When unstrained LaAlO3 (perovskite, R-3c) is measured, the band gap is 5.6 eV.
Q: What does r²SCAN give for lanthanum aluminate (space group R-3c) (in the LaCrO3 lattice)?
A: The calculated smallest direct gap is 4.522 eV.